First-principles data

At the DFT (r2SCAN) level, the (110) surface plane of Be3V2O8 (beryllium orthovanadate) (No. 81) (remark: may be polar) shows a surface energy γ of 1.6 J m⁻². At the r2SCAN+SOC level, C10H13NO5 (P-1) shows a valence-band spin splitting Δ_v of 0.00 meV, a valence-band spin-splitting constant of 0.00 eV Å, a CB spin splitting of 0.00 meV and a conduction-band spin-splitting coefficient α of 0.00 eV Å.